Simulation summary

hexagonal Mn1 Pt3 (#194) by r²SCAN => Mn 3d contribution to N(E_F) in states per eV per Mn atom 0.21, Pt 5d contribution to N(E_F) in states per eV per Pt atom 0.89
orthorhombic Ag1 Au3 Ba1 (#63) by r²SCAN => Ba 5d contribution to N(E_F) in states per eV per Ba atom 0.18, Ag 4d contribution to N(E_F) in states per eV per Ag atom 0.026, Au 5d contribution to N(E_F) in states per eV per Au atom 0.030
monoclinic Ag6 Au3 Sn1 (#11) by r²SCAN => Ag 4d contribution to N(E_F) in states per eV per Ag atom 0.048, Au 5d contribution to N(E_F) in states per eV per Au atom 0.068, Sn 5s contribution to N(E_F) in states per eV per Sn atom 0.10, Sn 5p contribution to N(E_F) in states per eV per Sn atom 0.56
tetragonal Cu4 Ga3 In1 La2 (#115) by r²SCAN => Ga 4p contribution to N(E_F) in states per eV per Ga atom 0.60